DFT results

Calculations on positive charge carriers (holes) in MgSnTe2 (space group R-3m, rhombohedral) with HSE06 + SOC yield a S at carrier concentration 1e+18 cm⁻³ and T = 600 K of -96 μV/K, a S at carrier concentration 1e+19 cm⁻³ and T = 600 K of -57 μV/K and a S at carrier concentration 1e+20 cm⁻³ and T = 600 K of 76 μV/K.
Calculations on the copper interstitial in BeCN2 (space group I-42d, tetragonal) (in the growth limit that most favours this defect) with r2SCAN with HSE06 band edges yield an E_form at the VBM (q = +1) of -0.03 eV and an E_form at the VBM (q = 0) of 4.31 eV.